First-principles data

[r2SCAN+rVV10] In2Sn2Bi (space group I4/mmm): distance between nearest tin atoms = 3.25 angstrom, minimum indium–tin bond distance d_min = 3.31 angstrom, minimum indium–bismuth bond distance d_min = 3.42 angstrom
[DFT (r2SCAN)] LaMnSb2 (space group P4/nmm): ΔEf = -0.86 eV/atom
[hybrid DFT (HSE06)] KCu3O2(AsO4)2 (space group C2/m): highest Cu on-site moment magnitude within atom-centered spheres = 0.74 μ_B, highest O on-site moment magnitude within atom-centered spheres = 0.41 μ_B
[HSE06+D3] Li2(OH)I (space group Pnma): calculated band-gap energy = 5.69 eV
[DFT (r2SCAN)] BaMgIn2Al (space group I-4m2): barium 5d density of states at the Fermi energy per eV per barium atom = 0.46, indium 5s density of states at the Fermi energy per eV per indium atom = 0.022, indium 5p density of states at the Fermi energy per eV per indium atom = 0.38, aluminum 3p density of states at the Fermi energy per eV per aluminum atom = 0.18
[hybrid DFT (HSE06)] Ru2P2SeS (space group P21): ΔE relative to the P-1 ordered structure (36% unlike pairs) = 3.098 meV/atom
[r2SCAN+rVV10] C9H20ClO3PV (space group P-1): average Bader volume per V atom = 8.4 Å³, average Bader volume per H atom = 6.3 Å³, average Bader volume per C atom = 9.2 Å³, average Bader volume per P atom = 5.7 Å³, average Bader volume per O atom = 16.1 Å³, average Bader volume per Cl atom = 34.1 Å³
[r2SCAN+rVV10] WS2 on GaS: interlayer binding energy = 15.15 meV/Å², d_interlayer = 3.47 angstrom, interfacial dipole shift = 0.037 eV